Computed values

With DFT (LDA), we obtain for MgGePAs [I2$_1$2$_1$2$_1$] a hole effective mass (harmonic mean over directions) of 0.209 m₀.
With DFT-r2SCAN, we obtain for orthorhombic Zr2VCrAs2 [Immm, #71] a volume of 17 Å3/atom.